Simulation summary

- hexagonal BaLi<sub>2</sub>Pb<sub>3</sub> [P6/mmm, No. 191]: GGA-PBEsol density 7.75 g cm⁻³, E<sub>hull</sub> (compound itself excluded from the hull) -6 meV per atom, density of states at the Fermi level 0.38 per eV per atom
- monoclinic Li2ZrO3 [C2/c]: r²SCAN density 4.19 g cm⁻³, E<sub>hull</sub> (compound itself excluded from the hull) -18 meV per atom, E<sub>coh</sub> 5.85 eV/atom; vs lab value: density 4150 kg/m³ (298 K, theoretical density)
- monoclinic C<sub>3</sub>Nb<sub>3</sub>Y [Cm, No. 8]: r²SCAN density 6.87 g cm⁻³, E<sub>coh</sub> 7.22 eV/atom, density of states at the Fermi level 0.29 per eV per atom
- orthorhombic B<sub>3</sub>Si [Imma, No. 74]: r²SCAN+rVV10 density 2.47 g cm⁻³, E<sub>coh</sub> 5.97 eV/atom; vs lab value: density 2.47 g/cm³ (orthorhombic, 298 K)